{"compound": "Y₄PSeS₂", "space_group": "P2/m, monoclinic", "method": "r2SCAN", "volume [Å³/atom]": 22.3}